HSE06 gives MnZnTe₂ (space group Cm) a magnetic moment of 0.00 μB/formula unit.
PBE gives Sc6Mn6OsGa16 (space group Immm) (remark: another spin order may be lower) a total magnetic moment of 10.00 μB per formula unit.
r2SCAN predicts that Mn₄Ni₇Si₆ (space group Im3̄m) has a net magnetic moment of 0.00 μB/formula unit.
r2SCAN predicts that Ni₂Rh₂Ir₅ (space group C2/m) has a total spin moment per formula unit of 0.00 μB.
r2SCAN predicts that Hf5Tl (space group P-62m) has a total magnetic moment of 0.00 μB per formula unit.
r2SCAN gives Rb₂Ce₃O₆ (space group C2/m) (remark: the magnetic order is undecided) a total spin moment per formula unit of 2.00 μB.
r²SCAN+rVV10 gives SrHgIn₃ (space group I4mm) a magnetic moment per formula unit of 0.00 μB.
r²SCAN+rVV10 gives EuCdSn (space group P6̄2m) (remark: the magnetic order is undecided) a magnetic moment of 6.98 μB/formula unit.
PBEsol gives NaDyS2 (space group R-3m) (remark: other calculations of this phase find no net moment) a magnetic moment of 5.0 μB per formula unit.
r2SCAN predicts that MnCo₅Ga₄ (space group R3̄m) (remark: the magnetic order is undecided) has a net moment per formula unit of 0.00 μB.
r²SCANh predicts that Be₈Cd₈Sn₁₆BiP₃₁ (space group P1) has a net moment of 0.00 μB/formula unit.
HSE06 gives WCoNi₂Ge₂ (space group P4mm) (remark: another spin order may be lower) a magnetic moment per formula unit of 2.91 μB.
PBEsol gives Ca3Cr2O8 (space group C2/c) a magnetic moment of 2.00 μB/formula unit.
r2SCAN gives LaPd₂Zn₂ (space group I4/mmm) a magnetic moment of 0.00 μB per formula unit.
r2SCAN gives Ba₃Ni₃As₄ (space group C2/m) a total magnetic moment of 0.00 μB/formula unit.
r²SCAN+rVV10 gives InC₂O₄Br₃ (space group C2/m) a total magnetic moment of 0.00 μB per formula unit.
AM05+SOC predicts that AgCuMn₂O₄ (space group P6̄m2) (remark: not the ground state) has a net moment of 8.03 μB/formula unit.
r2SCAN gives NaSbP₂S₆ (space group Pc) a total magnetic moment of 0.00 μB/formula unit.
r2SCAN gives BaLuCr₂O₆ (space group P1) (remark: another spin order may be lower) a net moment per formula unit of 5.0 μB.
PBEsol gives NiSeO₃ (space group Pnma) (remark: not the ground state) a total magnetic moment per formula unit of 2.0 μB.
LDA+SOC gives Zr₃Ir₆Fe₂Co (space group C2/m) (remark: another spin order may be lower) a total magnetic moment of 3.42 μB/formula unit.
r²SCAN+U gives Fe₉O₁₀ (space group P1̄) a magnetic moment of 0.00 μB per formula unit.
r2SCAN gives Rb₂MoO₄ (space group C2/m) a magnetic moment of 0.00 μB/formula unit.
r2SCAN gives YAgO₂ (space group I4₁/amd) a magnetic moment of 0.00 μB per formula unit.
r²SCAN+rVV10 predicts that Ca₃Bi₂Te₆ (space group R3̄m) has a net magnetic moment of 0.00 μB per formula unit.
r2SCAN predicts that Nb6InSb (space group Pm-3) has a net magnetic moment of 0.60 μB/formula unit.
r²SCAN+D4 gives ErFeO₃ (space group Pnma) (remark: in its own antiferromagnetic order; 4f moments left out) a magnetic moment per formula unit of 0.00 μB.
r2SCAN predicts that Li₄PtO₄ (space group C2/m) has a net magnetic moment of 0.00 μB/formula unit.
r2SCAN predicts that YMgSi (space group Pnma) has a total spin moment of 0.5 μB/formula unit.
r2SCAN predicts that VMn2Ru (space group F-43m) has a magnetic moment per formula unit of 2.1 μB.
r2SCAN gives LiMoTeS (space group F4̄3m) a total magnetic moment of 0.00 μB per formula unit.
r2SCAN predicts that Sc₂CrF₈ (space group C2/m) has a magnetic moment of 4.00 μB/formula unit.